Computed values

| Compound | Space group | Case | Method | Remark | Sommerfeld coefficient [mJ/(mol K²)] | lab value |
|---|---|---|---|---|---|---|
| NiAu2Sn4 | R-3m | on the lattice of PdAu2Sn4 | PBEsol+DMFT | - | 8.428 | - |
| V<sub>3</sub>Al<sub>2</sub>C<sub>2</sub>N<sub>3</sub> | No. 160 | - | PBEsol+DMFT | - | 15.31 | - |
| CoCu<sub>2</sub> | No. 11 | - | PBEsol+DMFT | not the ground state | 50.46 | - |
| SrRh<sub>2</sub>SiGe | No. 42 | ordered, space group Fmm2 | PBEsol+DMFT | - | 3.330 | - |
| NiPt | Amm2 | +1% uniaxial strain along [001] | PBEsol+DMFT | - | 22.78 | unstrained Pt0.5Ni0.5 (alloy, disordered fcc, Fm-3m): Sommerfeld coefficient 12.81 mJ/(mol K²) (polycrystal, disordered, low-temperature specific heat) |
| Ta<sub>3</sub>Cr | No. 123 | - | PBEsol+DMFT | - | 14.236 | - |
| L12 Ni<sub>3</sub>Co | No. 221 | - | PBEsol+DMFT | - | 112.40 | - |
| TiFe<sub>4</sub>Ir | No. 216 | +1.2% axial strain in the [001] direction | PBEsol+DMFT | - | 114.84 | - |
| CuBiO<sub>3</sub>(100) surface | No. 62 | d<sub>slab</sub> = 9.9 Å | PBEsol+DMFT | - | 7.485 | - |
| Y2AlCo3 | R-3m | - | PBEsol+DMFT | - | 16.764 | - |
| Y<sub>3</sub>Fe<sub>4</sub>Ga<sub>4</sub>(001) surface | No. 217 | d<sub>slab</sub> = 10.9 Å | PBEsol+DMFT | - | 49.89 | - |
| NiGaAl | F-43m | on the lattice of CuGaAl | PBEsol+DMFT | - | 3.171 | - |
| HfTa<sub>3</sub>Nb<sub>4</sub> | No. 65 | - | PBEsol+DMFT | - | 33.856 | - |
| Rh5Cu2 | Immm | - | PBEsol+DMFT | - | 28.357 | - |
| Mg<sub>3</sub>Ir<sub>2</sub>RuIn<sub>3</sub> | No. 189 | - | PBEsol+DMFT | - | 13.113 | - |
| Co (cobalt) | No. 191 | (0001) facet, d<sub>slab</sub> = 11.2 Å | PBEsol+DMFT | - | 20.66 | - |